Calculations on the strontium nickel oxide SrNi2O6 (No. 162) (lattice parameters set to SrPt2O6 values) with PBEsol+DMFT yield an electronic specific-heat coefficient γ of 25.371 mJ/(mol K²).